Computed values

When Zn3GaN3 [R3m] is calculated with DFT (r2SCAN), the cell volume V (hexagonal axes, 21 atoms) is 243.2 Å³ and the volume per atom is 11.58 Å³.
When LuTiTaO6 [P21/c] is calculated with DFT (r2SCAN), the conventional cell volume (Z = 4) is 413.3 Å³ and the volume per atom is 11.48 Å³.
When Ir1 La2 Lu4 Te2 [Amm2, orthorhombic] is calculated with MACE-MPA-0 (machine-learned potential), the unit-cell volume is 499.6 Å³ and the number of atoms in the cell is 18.
We ran LAK on Co1 Mg1 [Pm-3m, cubic] and found that its volume of the conventional unit cell is 32.69 Å³ and its number of atoms in the cell is 2.
We ran DFT (PBEsol) on Ni1 Zr4 [I4/mmm, tetragonal] and found that its volume of the conventional unit cell is 195.9 Å³ and its number of atoms in the cell is 10.
We ran DFT (PBE) on B1 La1 N1 Os1 [P4/nmm, tetragonal] and found that its unit-cell volume (Z = 2) is 114.0 Å³.
We ran DFT (PBEsol) on V2Rh [C2/m] and found that its unit cell volume (Z = 4) is 157.4 Å³.
When N2 O1 Ti2 [Cc, monoclinic] is calculated with DFT (r2SCAN), the volume of the conventional unit cell (20 atoms) is 209.5 Å³.